First-principles data

Ca(SCN)2(201) slab (space group C2/c)
functional: r2SCAN
surface energy: 0.21 J/m2

NiCu3Al6 (space group P3m1)
functional: EAM (force field)
shear modulus (Hill average): 8.47 GPa
Young's modulus (Hill average): 24.62 GPa
elastic constant C11: 103.9 GPa
elastic constant C12: 101.1 GPa
elastic constant C13: 65.72 GPa
elastic constant C33: 124.6 GPa

AcRh2Sn (space group R-3m)
functional: r2SCAN
mean Bader charge (Ac): 1.67 e
mean Bader charge (Rh): -0.92 e
mean Bader charge (Sn): 0.16 e

YAg2Zn (space group Cmcm)
functional: r2SCAN
resistivity times mean free path along worst axis: 13.7 ×10⁻¹⁶ Ω m²

TbEr2YN4 (space group P2/m)
functional: r2SCAN
energy of formation: -2.01 eV/atom

ordered Sr2Zn0.5Cd0.5 (space group Cmmm)
functional: r²SCAN+SOC
density of states within about 0.4 eV of the Fermi level: 0.852 states/eV per atom

Co2Pt (space group Pnma)
functional: r2SCAN
states at Fermi level with spin-orbit coupling: 0.76 per eV per atom
cohesive energy with spin-orbit coupling: 4.88 eV/atom

double-layer CaThBr6
functional: r²SCAN+rVV10
work of separation: 0.347 J/m²
shear stiffness: 43.4 GPa/nm
gap between the layers' outermost nuclei: 1.658 Å